1. Ba(SCN)Cl [#11], absolute temperature 300 K: r2SCAN lattice thermal conductivity (a) 1.6 W/(m K)
2. Cs8Ta6O19 [I4/m], at 300 K: r2SCAN lattice thermal conductivity (a) 0.51 W/(m K), lattice thermal conductivity (b) 0.51 W/(m K), lattice thermal conductivity (c) 0.50 W/(m K)
3. NaFeO2 [Pna21], at 300 K: r2SCAN+U lattice thermal conductivity (a) 7.1 W/(m K), lattice thermal conductivity (b) 8.6 W/(m K), lattice thermal conductivity (c) 8.7 W/(m K)
4. Sr4SiP4 [P42/nmc], at 600 K: r2SCAN+rVV10 lattice thermal conductivity 2.1 W/(m K), isotopically pure lattice thermal conductivity 2.1 W/(m K), lattice thermal conductivity in 100 nm grains 1.4 W/(m K), lattice thermal diffusivity 1.4 mm²/s, isochoric heat capacity 1.53 MJ/(m³ K), heat capacity weighted anharmonic linewidth percent of frequency 4.6
5. Tm2O2(CN2) [#164], absolute temperature 300 K: r2SCAN lattice thermal conductivity 8.7 W/(m K), isotopically pure lattice thermal conductivity 8.7 W/(m K), lattice thermal conductivity in 100 nm grains 6.2 W/(m K), lattice thermal diffusivity 3.8 mm²/s, isochoric heat capacity 2.26 MJ/(m³ K), heat capacity weighted anharmonic linewidth percent of frequency 1.8
6. KLuP2O7 [#14], absolute temperature 300 K: r2SCAN lattice thermal conductivity (b) 0.83 W/(m K), lattice thermal conductivity (c) 0.80 W/(m K)
7. BaMg2Sb2 [#164], absolute temperature 600 K: r2SCAN+rVV10 lattice thermal conductivity (a) 3.4 W/(m K), lattice thermal conductivity (b) 3.4 W/(m K), lattice thermal conductivity (c) 3.2 W/(m K)
8. K2HgO2 [#139], absolute temperature 300 K: r2SCAN lattice thermal conductivity (a) 3.0 W/(m K), lattice thermal conductivity (b) 3.0 W/(m K), lattice thermal conductivity (c) 4.3 W/(m K)
9. MgInAlS4 [#82], absolute temperature 300 K: r2SCAN lattice thermal conductivity (a) 7.2 W/(m K), lattice thermal conductivity (b) 7.2 W/(m K), lattice thermal conductivity (c) 9.5 W/(m K)
10. CuMgRhF6 [#102], absolute temperature 300 K: r2SCAN lattice thermal conductivity (a) 3.2 W/(m K), lattice thermal conductivity (b) 3.2 W/(m K), lattice thermal conductivity (c) 3.0 W/(m K)
11. rock-salt CaO [Fm-3m], at 300 K: r2SCAN lattice thermal conductivity 28 W/(m K), isotopically pure lattice thermal conductivity 29 W/(m K), lattice thermal conductivity in 100 nm grains 17 W/(m K), lattice thermal diffusivity 11 mm²/s, isochoric heat capacity 2.53 MJ/(m³ K), heat capacity weighted anharmonic linewidth percent of frequency 1.5 [experiment: thermal conductivity 14 W/(m K) (ceramic, pore-free)]
12. Rb2UO4 [I4/mmm], at 600 K: r2SCAN lattice thermal conductivity 1.8 W/(m K), isotopically pure lattice thermal conductivity 1.8 W/(m K), lattice thermal conductivity in 100 nm grains 1.6 W/(m K), lattice thermal diffusivity 0.85 mm²/s, isochoric heat capacity 2.09 MJ/(m³ K), heat capacity weighted anharmonic linewidth percent of frequency 7.7
13. InGeAsS [#156], absolute temperature 600 K: r2SCAN+rVV10 lattice thermal conductivity (a) 9.2 W/(m K), lattice thermal conductivity (b) 9.2 W/(m K), lattice thermal conductivity (c) 1.0 W/(m K)
14. dolomite CaMg(CO3)2 [#148], absolute temperature 300 K: r2SCAN lattice thermal conductivity (a) 7.7 W/(m K), lattice thermal conductivity (b) 7.7 W/(m K), lattice thermal conductivity (c) 6.3 W/(m K) [experiment: thermal conductivity 4.7 W/(m K) (dolomite, single crystal, in the basal plane, 298 K), thermal conductivity 4.3 W/(m K) (dolomite, single crystal, along c, 298 K)]
15. Sr2MnAsO6 [#87], absolute temperature 300 K: r2SCAN+U lattice thermal conductivity (a) 6.0 W/(m K), lattice thermal conductivity (b) 6.0 W/(m K), lattice thermal conductivity (c) 3.9 W/(m K)
16. BaSrTa2O7 [#71], absolute temperature 600 K: r2SCAN lattice thermal conductivity (a) 3.4 W/(m K), lattice thermal conductivity (b) 2.8 W/(m K), lattice thermal conductivity (c) 1.3 W/(m K)
17. Ba3CaSe4 [Cmmm], at 300 K: r2SCAN+rVV10 lattice thermal conductivity (a) 3.5 W/(m K), lattice thermal conductivity (b) 3.1 W/(m K), lattice thermal conductivity (c) 3.8 W/(m K)
18. Sr2MnSn2O8 [#12], absolute temperature 300 K: r2SCAN+U lattice thermal conductivity 9.8 W/(m K), isotopically pure lattice thermal conductivity 9.9 W/(m K), lattice thermal conductivity in 100 nm grains 5.2 W/(m K), lattice thermal diffusivity 4.3 mm²/s, isochoric heat capacity 2.29 MJ/(m³ K), heat capacity weighted anharmonic linewidth percent of frequency 1.3
19. Na2Cd3Br8 [#12], absolute temperature 300 K: r2SCAN+rVV10 lattice thermal conductivity 0.62 W/(m K), isotopically pure lattice thermal conductivity 0.62 W/(m K), lattice thermal conductivity in 100 nm grains 0.54 W/(m K), lattice thermal diffusivity 0.44 mm²/s, isochoric heat capacity 1.40 MJ/(m³ K), heat capacity weighted anharmonic linewidth percent of frequency 7.4
20. Ca2N2F [#15], absolute temperature 300 K: r2SCAN (remark: metallic, and in good metals electrons carry most of the heat; the lattice part leaves out scattering by electrons, so may be too high) lattice thermal conductivity 7.8 W/(m K), isotopically pure lattice thermal conductivity 7.9 W/(m K), lattice thermal conductivity in 100 nm grains 5.6 W/(m K), lattice thermal diffusivity 3.5 mm²/s, isochoric heat capacity 2.26 MJ/(m³ K), heat capacity weighted anharmonic linewidth percent of frequency 1.4
21. Cu3PtO6 [#146], absolute temperature 300 K: r2SCAN lattice thermal conductivity 9.7 W/(m K), isotopically pure lattice thermal conductivity 9.7 W/(m K), lattice thermal conductivity in 100 nm grains 6.1 W/(m K), lattice thermal diffusivity 3.0 mm²/s, isochoric heat capacity 3.22 MJ/(m³ K), heat capacity weighted anharmonic linewidth percent of frequency 1.7
22. BaRu2O6 [#162], absolute temperature 300 K: r2SCAN lattice thermal conductivity 6.2 W/(m K), isotopically pure lattice thermal conductivity 6.3 W/(m K), lattice thermal conductivity in 100 nm grains 5.0 W/(m K), lattice thermal diffusivity 2.9 mm²/s, isochoric heat capacity 2.13 MJ/(m³ K), heat capacity weighted anharmonic linewidth percent of frequency 1.3
23. CuPt2S4 [P2/m], at 600 K: r2SCAN lattice thermal conductivity 4.6 W/(m K), isotopically pure lattice thermal conductivity 4.6 W/(m K), lattice thermal conductivity in 100 nm grains 2.8 W/(m K), lattice thermal diffusivity 2.1 mm²/s, isochoric heat capacity 2.24 MJ/(m³ K), heat capacity weighted anharmonic linewidth percent of frequency 2.7
24. TiW7 [Im-3m], at 600 K: r2SCAN (remark: metallic, and in good metals electrons carry most of the heat; by r2SCAN, their part is 130 W/(m K) at 300 K; the lattice part leaves out scattering by electrons, so may be too high) lattice thermal conductivity 34 W/(m K), isotopically pure lattice thermal conductivity 36 W/(m K), lattice thermal conductivity in 100 nm grains 20 W/(m K), lattice thermal diffusivity 13 mm²/s, isochoric heat capacity 2.58 MJ/(m³ K), heat capacity weighted anharmonic linewidth percent of frequency 0.25